According to r²SCAN+rVV10, Sr2Ru3O10(100) deposited on Cu(111), lattice match 2 has an interfacial work of separation of 1.45 J/m², a minimum interfacial distance of 1.89 Å and an interfacial contact potential of -0.676 eV.